{"compound": "LaZn4Ag2", "space_group": "I4/mmm", "method": "r²SCAN", "unit cell volume [Å³]": 252.9, "number of formula units Z": 2}
{"compound": "rocksalt indium monoselenide", "space_group": "Fm-3m", "method": "rev-vdW-DF2", "unit cell volume (8 atoms) [Å³]": 202.2}
{"compound": "Au2Te2S", "space_group": "C2/m", "method": "N12", "unit cell volume [Å³]": 559.0, "number of atoms in the cell": 20, "volume per atom [Å³]": 27.95}
{"compound": "ZnP2 (zinc diphosphide)", "space_group": "Pna21", "method": "PBEsol+D3(BJ)", "unit cell volume [Å³]": 224.8, "number of atoms in the cell": 12}